Computed values

Compound  Space group  Theory  Result
Ga6Fe6Dy  Immm, No. 71  r2SCAN  E_hull 0.0 meV/atom; Fermi-level density of states 0.40 per eV per atom; unrenormalized Sommerfeld coefficient γ0 12.2 mJ/(mol K²); crystal density 8.25 g/cc; net non-4f magnetic moment 13.09 μB per formula unit
PuCo2Si2  I4/mmm  r2SCAN  E_hull 0.0 meV/atom; cohesive energy per atom 5.04 eV/atom; Fermi-level density of states 0.28 per eV per atom; unrenormalized Sommerfeld coefficient γ0 3.30 mJ/(mol K²); crystal density 9.47 g/cc; SOC-corrected formation energy -0.640 eV/atom
HfRh8Sb2  Immm  r2SCAN  E_hull 55 meV/atom; cohesive energy per atom 5.43 eV/atom; Fermi-level density of states 0.68 per eV per atom; unrenormalized Sommerfeld coefficient γ0 17.7 mJ/(mol K²); crystal density 11.76 g/cc; SOC-corrected formation energy -0.430 eV/atom
Ga7AuLa2  P4mm, No. 99  r2SCAN  E_hull 0.0 meV/atom; cohesive energy per atom 3.77 eV/atom; Fermi-level density of states 0.27 per eV per atom; unrenormalized Sommerfeld coefficient γ0 6.3 mJ/(mol K²); crystal density 7.81 g/cc; SOC-corrected formation energy -0.662 eV/atom
Sn12Co4Ba  Im-3, No. 204  r2SCAN  E_hull 140 meV/atom; cohesive energy per atom 3.52 eV/atom; Fermi-level density of states 0.46 per eV per atom; unrenormalized Sommerfeld coefficient γ0 18.5 mJ/(mol K²); crystal density 7.47 g/cc; SOC-corrected formation energy 0.017 eV/atom
Bi2Pt2HfMg  I-42d, No. 122  r2SCAN  E_hull 0.0 meV/atom; cohesive energy per atom 4.72 eV/atom; Fermi-level density of states 0.05 per eV per atom; unrenormalized Sommerfeld coefficient γ0 0.66 mJ/(mol K²); crystal density 12.32 g/cc; SOC-corrected formation energy -0.658 eV/atom
Fr4NaHg3F12  Im-3m  r2SCAN  E_hull 0.0 meV/atom; Fermi-level density of states 0.28 per eV per atom; unrenormalized Sommerfeld coefficient γ0 13.2 mJ/(mol K²); crystal density 7.50 g/cc; SOC-corrected formation energy -2.258 eV/atom
Ni14CoMo  Amm2, No. 38  r2SCAN  E_hull 74 meV/atom; cohesive energy per atom 4.66 eV/atom; Fermi-level density of states 1.08 per eV per atom; unrenormalized Sommerfeld coefficient γ0 40.8 mJ/(mol K²); crystal density 9.35 g/cc
TiLa3P5  P63/mcm, No. 193  r2SCAN  E_hull 89 meV/atom; cohesive energy per atom 5.15 eV/atom; Fermi-level density of states 0.24 per eV per atom; unrenormalized Sommerfeld coefficient γ0 5.13 mJ/(mol K²); crystal density 5.31 g/cc
Ba4AsSBr2  P2/m, No. 10  r2SCAN+rVV10  E_hull 0.0 meV/atom; cohesive energy per atom 4.30 eV/atom; Fermi-level density of states 0.30 per eV per atom; unrenormalized Sommerfeld coefficient γ0 5.60 mJ/(mol K²); crystal density 4.76 g/cc
V2LiK3F9  C2/m, No. 12  r2SCAN+U  E_hull 10 meV/atom; Fermi-level density of states 0.16 per eV per atom; unrenormalized Sommerfeld coefficient γ0 5.7 mJ/(mol K²); crystal density 3.35 g/cc
ScCoPt2  P4/mmm  r2SCAN  E_hull 62 meV/atom; cohesive energy per atom 5.88 eV/atom; Fermi-level density of states 0.34 per eV per atom; unrenormalized Sommerfeld coefficient γ0 3.16 mJ/(mol K²); crystal density 13.59 g/cc; SOC-corrected formation energy -0.831 eV/atom